{"formula": "IrPdNi2Ge2", "sg": "P4mm", "xc": "DFT (r2SCAN)", "out-of-plane (c-axis) ρλ product [10⁻¹⁶ Ω m²]": 19.68}
{"formula": "LuPtGe3", "sg": "I4mm", "xc": "DFT (r2SCAN)", "out-of-plane (c-axis) ρλ product [10⁻¹⁶ Ω m²]": 38.23}